compound  symmetry  case  functional  remark  result
Zr4LiC2Bi  P-6m2, #187  -  r²SCAN  -  reflectance (589 nm) 48.51 %; index of refraction at 589 nm 2.269; extinction coefficient at 589 nm 2.635; index of refraction at 193 nm 1.644; extinction coefficient at 193 nm 1.921
CaNbVO6  P-1  P-1 order with 67% unlike pairs  r²SCAN  doubtful: two programs disagree under PBEsol  reflectance (589 nm) 16.68 %; extinction coefficient at 193 nm 1.212
Mg2FeH6  Fm-3m, #225  -  HSE06+BSE  -  reflectance (589 nm) 14.54 %; index of refraction at 589 nm 2.233